First-principles data

Crystal & Space group & Method & Result \\
\hline
tetragonal scandium indium oxide Sc$_4$In$_2$O & I4/mmm & MACE-MPA-0 (machine-learned potential) & volume of the unit cell (Z = 2) 286.3 Å³ \\
hexagonal Ba-Sr-Zn-Sn compound BaSr$_2$Zn$_3$Sn$_3$ & P$\bar{6}$m2 & r2SCAN & volume of the unit cell 266.3 Å³; number of formula units Z 1 \\
orthorhombic RbHS & Cmcm & PET-OMat-S+D3(BJ) (machine-learned potential) & volume of the unit cell 300.7 Å³; number of formula units Z 4 \\
Y3AgAu2Mg3 & Amm2 & PBEsol & volume of the unit cell 395.4 Å³; number of formula units Z 2 \\
orthorhombic magnesium tin oxide Mg$_2$SnO$_4$ & Pbam & MACE-MPA-0 (machine-learned potential) & volume of the unit cell 161.6 Å³; number of atoms in the cell 14 \\
rhombohedral platinum tin sulfide Pt$_{15}$Sn$_{14}$S$_{18}$ & R3 & r2SCAN & volume of the unit cell (hexagonal axes) 2788 Å³; number of formula units Z 3; volume per atom 19.77 Å³ \\
cubic iridium silicide IrSi & Pm$\bar{3}$m & SevenNet-l3i5 (machine-learned potential) & volume of the unit cell 27.15 Å³; number of formula units Z 1; volume per atom 13.58 Å³ \\
monoclinic zirconium selenide ZrSe$_3$ & P2$_1$/m & GFN1-xTB (tight binding) & volume of the unit cell 176.0 Å³; number of atoms in the cell 8; volume per atom 22.00 Å³ \\
orthorhombic ordered TaAs$_{0.5}$P$_{0.5}$ & Pmc2$_1$ & HSE06 & volume of the unit cell 134.2 Å³; number of atoms in the cell 8; volume per atom 16.78 Å³ \\
monoclinic ordered InTe$_{0.5}$Se$_{0.5}$ & Cm & r2SCAN+D3(BJ) & volume of the unit cell (24 atoms) 787.4 Å³ \\
orthorhombic hafnium nickel silicide HfNiSi$_2$ & Pmma & PBE & volume of the unit cell 121.9 Å³; number of formula units Z 2; volume per atom 15.24 Å³ \\
EuB6 & Pm-3m & r2SCAN+D3 & volume of the unit cell 70.77 Å³; number of atoms in the cell 7 \\
monoclinic Cu$_2$Ga$_2$SeTe$_3$ & C2 & r2SCAN+SOC & volume of the unit cell 414.5 Å³; number of atoms in the cell 16; volume per atom 25.90 Å³ \\
InScAlN3 & P21 & PBE & volume of the unit cell 163.6 Å³; number of atoms in the cell 12 \\
Sn7Si5C2 & R3m & r2SCAN+SOC & volume of the unit cell (hexagonal axes) 978.8 Å³; number of formula units Z 3 \\
rhombohedral magnesium cadmium zinc selenide Mg$_2$CdZnSe$_4$ & R3m & r2SCAN & volume of the unit cell (hexagonal axes) 496.7 Å³; number of atoms in the cell 24 \\
tetragonal zirconium copper arsenide Zr$_2$CuAs$_4$ & P$\bar{4}$m2 & PBEsol & volume of the unit cell 125.8 Å³; number of formula units Z 1 \\
wurtzite CoO & - & r2SCAN & volume of the unit cell (4 atoms) 46.08 Å³ \\
Th5Pd2 & C2/c & LDA & volume of the unit cell 748.7 Å³; number of atoms in the cell 28; volume per atom 26.74 Å³ \\
Cd2Ni2SnSbO8 & P2/m & r2SCAN & volume of the unit cell 357.6 Å³; number of formula units Z 2; volume per atom 12.77 Å³ \\
Ni4Th3O4 & I4/mmm & r2SCAN & volume of the unit cell (Z = 2) 333.5 Å³ \\
cubic perovskite SrCoO3 & Pm-3m & PBEsol & volume of the unit cell (Z = 1) 53.78 Å³ \\
2H-CuInO2 & P63/mmc & vdW-DF-cx & volume of the unit cell 112.2 Å³; number of formula units Z 2 \\
CsGaS2-mC16 & C2/c & r2SCAN & volume of the unit cell 505.2 Å³; number of formula units Z 4; volume per atom 31.58 Å³ \\
rhombohedral Ba-Mg-Al compound Ba$_2$Mg$_3$Al & R$\bar{3}$m & SevenNet-0 (machine-learned potential) & volume of the unit cell (hexagonal axes) 559.4 Å³; number of atoms in the cell 18 \\
trigonal Zn$_6$S$_5$Te & P3m1 & AM05 & volume of the unit cell (Z = 1) 247.2 Å³ \\
Mn$_3$Al$_2$Si$_3$O$_{12}$ garnet & - & r2SCAN & volume of the unit cell (160 atoms) 1565 Å³ \\
GaAl6PAs6 & Imm2 & PBE & volume of the unit cell 648.8 Å³; number of atoms in the cell 28 \\
monoclinic BaPdSe$_2$O$_6$ & C2/c & SevenNet-l3i5 (machine-learned potential) & volume of the unit cell (Z = 4) 721.3 Å³; volume per atom 18.03 Å³ \\
MnP-type NiGe & - & PW91 & volume of the unit cell (8 atoms) 110.7 Å³; volume per atom 13.83 Å³ \\
rhombohedral sodium lithium niobium oxide NaLiNb$_2$O$_6$ & R32 & MACE-MPA-0 (machine-learned potential) & volume of the unit cell (hexagonal axes) 353.8 Å³; number of formula units Z 3 \\
monoclinic calcium palladium germanide Ca$_2$Pd$_2$Ge & C2/c & PBEsol & volume of the unit cell 414.2 Å³; number of formula units Z 4 \\